DFT results

Li8BaAg4 [I4/mmm]; r2SCAN meta-GGA; energy above hull 18 meV/atom; cohesive energy 2.14 eV/atom; states at Fermi level 0.37 per eV per atom; unenhanced Sommerfeld coefficient 11.3 mJ/(mol K²); density 3.96 g/cm³
tetragonal YCu2B2C [I4/mmm, No. 139]; r2SCAN meta-GGA; energy above hull 51 meV/atom; cohesive energy 5.68 eV/atom; states at Fermi level 0.21 per eV per atom; unenhanced Sommerfeld coefficient 2.94 mJ/(mol K²); density 6.05 g/cm³
SnIrS4 [P2/m]; r2SCAN+rVV10; energy above hull 88 meV/atom; cohesive energy 4.33 eV/atom; states at Fermi level 0.57 per eV per atom; unenhanced Sommerfeld coefficient 8.04 mJ/(mol K²); density 5.97 g/cm³; formation energy with spin-orbit coupling -0.439 eV/atom
tetragonal Ca2HgZnS4 [I-42m, No. 121]; a learned potential, harmonic, at constant volume, without any electrons' part, on a structure that the potential relaxed and DFT didn't; harmonic heat capacity at 298 K by a learned potential 183.2 J/(mol K)
Sc3RhZn8 [R3m]; r2SCAN meta-GGA; energy above hull 46 meV/atom; cohesive energy 2.87 eV/atom; states at Fermi level 0.41 per eV per atom; unenhanced Sommerfeld coefficient 11.5 mJ/(mol K²); density 6.77 g/cm³
orthorhombic In5Te [Cmmm, No. 65]; r2SCAN meta-GGA; energy above hull 135 meV/atom; cohesive energy 2.40 eV/atom; states at Fermi level 0.42 per eV per atom; unenhanced Sommerfeld coefficient 6.00 mJ/(mol K²); density 6.82 g/cm³; formation energy with spin-orbit coupling -0.022 eV/atom
PtNi2, (010)-oriented slab, ca. 11 Å thick; PBEsol+DMFT; electronic heat capacity coefficient γ 41.73 mJ/(mol K²)
monoclinic Pt3CuB [C2/m, No. 12]; r2SCAN meta-GGA; energy above hull 2 meV/atom; cohesive energy 5.67 eV/atom; states at Fermi level 0.33 per eV per atom; unenhanced Sommerfeld coefficient 3.95 mJ/(mol K²); density 15.82 g/cm³; formation energy with spin-orbit coupling -0.218 eV/atom
orthorhombic Ta5Mo [Cmmm, No. 65]; PBEsol+DMFT; electronic heat capacity coefficient γ 16.464 mJ/(mol K²)
hexagonal CuNi4In [P-6m2, No. 187]; PBEsol+DMFT; electronic heat capacity coefficient γ 12.186 mJ/(mol K²)
orthorhombic NiAgPt [Imma, No. 74], external pressure of 4.5 GPa; PBEsol+DMFT; electronic heat capacity coefficient γ 40.86 mJ/(mol K²)
hexagonal TiVGaN [P63mc, No. 186], double counting: fixed, bands: r2scan, kelvin: 600; r2SCAN+DMFT at 600 K with a fixed double counting; magnetic ions' share of the states at the poorer edge of the gap by DMFT, taken as 0 if there is no gap or a wide band sets it 0.00 %; electronic heat capacity coefficient by DMFT 6.68 mJ/(mol K²)
orthorhombic CaLu2O4 [Cmcm, No. 63]; r2SCAN meta-GGA; isochoric heat capacity (50 K) 25.9 J/(mol K); isochoric heat capacity (100 K) 64.4 J/(mol K); isochoric heat capacity (200 K) 119.0 J/(mol K); isochoric heat capacity (298 K) 143.5 J/(mol K); isochoric heat capacity (600 K) 165.9 J/(mol K); isochoric heat capacity (1000 K) 171.5 J/(mol K)
trigonal Pb3Nb2SnO9 [P-3m1, No. 164]; PBEsol+DMFT; electronic heat capacity coefficient γ 23.08 mJ/(mol K²)
cubic CaLaZnGe [F-43m, No. 216]; r2SCAN meta-GGA; energy above hull 136 meV/atom; cohesive energy 3.39 eV/atom; states at Fermi level 0.73 per eV per atom; unenhanced Sommerfeld coefficient 6.84 mJ/(mol K²); density 5.24 g/cm³
tetragonal AgCu2AlS4 [I-42m, No. 121]; PBEsol+DMFT; electronic heat capacity coefficient γ 16.480 mJ/(mol K²)